First-principles data

We ran PET-OMat-S (machine-learned potential) on Fe1 Mn1 Ni6 in #123 and found that its conventional cell volume (Z = 2) is 178.3 Å³ and its volume per atom is 11.14 Å³.
When Cd2Hg3ZnS6 in P3m1 is calculated with HSE06, the conventional cell volume is 298.5 Å³ and the number of atoms in the cell is 12.
We ran PBEsol on Al1 As2 B1 in #25 and found that its conventional cell volume (Z = 3) is 213.3 Å³.
We ran MACE-MPA-0 (machine-learned potential) on Ag1 Li2 Na5 O4 in #12 and found that its conventional cell volume is 357.7 Å³ and its number of formula units Z is 2.
We ran vdW-DF-cx on Al1 Ca1 Zn1 in #129 and found that its conventional cell volume is 133.4 Å³ and its number of formula units Z is 2.
When Ba2 I1 P1 in #164 is calculated with vdW-DF-cx, the conventional cell volume (4 atoms) is 154.4 Å³.
We ran PET-OMat-S (machine-learned potential) on Al3 Rh4 W1 in #139 and found that its conventional cell volume is 227.7 Å³ and its number of atoms in the cell is 16.
We ran HSE06 on C2 Nb1 V2 in #166 and found that its conventional cell volume (hexagonal axes, 15 atoms) is 163.1 Å³ and its volume per atom is 10.87 Å³.
We ran HSE06 on As2 Ge1 Mg1 in #33 and found that its conventional cell volume is 396.8 Å³ and its number of atoms in the cell is 16.
We ran r2SCAN on As4 Cd1 Ga2 Ge1 in #121 and found that its conventional cell volume (Z = 2) is 383.5 Å³.
We ran r2SCAN on Ag2 Cd1 Fe2 Se5 in #36 and found that its conventional cell volume is 999.6 Å³ and its number of atoms in the cell is 40.
When C1 Ta1 in #194 is calculated with PBEsol, the conventional cell volume is 46.08 Å³ and the number of formula units Z is 2.
When tetragonal BaTiO3 in P4mm is calculated with PET-OMat-S+D3(BJ) (machine-learned potential), the conventional cell volume is 65.44 Å³ and the number of atoms in the cell is 5.
When Pd1 Si2 in #225 is calculated with PBEsol, the conventional cell volume is 190.3 Å³, the number of formula units Z is 4 and the volume per atom is 15.86 Å³.
We ran r2SCAN+rVV10 on H4 O6 P2 Sr1 in #2 and found that its conventional cell volume (26 atoms) is 292.8 Å³.
When B1 Mg1 Na1 O3 in #15 is calculated with PBEsol, the conventional cell volume (24 atoms) is 241.4 Å³.
When As2 B2 Ba1 O7 in #155 is calculated with MS-PBEl, the conventional cell volume (hexagonal axes, 36 atoms) is 478.7 Å³.
When Cr1 O4 Re1 in #65 is calculated with r2SCAN+U, the conventional cell volume (12 atoms) is 125.5 Å³ and the volume per atom is 10.46 Å³.
We ran r2SCAN on Ag2 Ba1 Hg2 O4 in #125 and found that its conventional cell volume is 329.9 Å³ and its number of formula units Z is 2.
We ran r2SCAN on Ir1 Mg1 Pt1 Sc1 in #216 and found that its conventional cell volume (Z = 4) is 256.4 Å³.
When NiSi2 in Fm-3m is calculated with PBE, the conventional cell volume is 161.6 Å³ and the number of atoms in the cell is 12.
We ran MACE-MPA-0 (machine-learned potential) on Co1 Mn1 Ni2 in #216 and found that its conventional cell volume is 182.7 Å³, its number of atoms in the cell is 16 and its volume per atom is 11.42 Å³.
We ran PET-OMAD-S (machine-learned potential) on Ba1 Cu4 O4 Sr1 in #119 and found that its conventional cell volume is 305.3 Å³ and its number of formula units Z is 2.
When B2 O6 Pd1 Si1 in #148 is calculated with CHGNet 0.3.0 (machine-learned potential), the conventional cell volume (hexagonal axes) is 272.8 Å³, the number of formula units Z is 3 and the volume per atom is 9.095 Å³.